Simulation summary

SrMg2P2 (P-3m1) was studied in Meep, on r²SCAN with the gap of HSE06, where its wire-grid extinction ratio at 248 nm equals 44.0 dB and its wire-grid transmittance at 248 nm equals 39 %. CuSn2As3 (Cc) (gap: HSE06, wavelength: 248, period: 100, width: 30, height: 150) was studied in Meep, on PBEsol, where its wire-grid extinction ratio at 248 nm equals 26.9 dB and its wire-grid transmittance at 248 nm equals 51 %. Tb(CN$_2$)F (#63) was studied in Meep, on r²SCAN with the gap of HSE06, where its wire-grid extinction ratio at 248 nm equals 0.7 dB and its wire-grid transmittance at 248 nm equals 98 %. Hf$_2$Fe$_7$ (#12) was studied in Meep, on r²SCAN, where its wire-grid extinction ratio at 248 nm equals 27.7 dB and its wire-grid transmittance at 248 nm equals 48 %.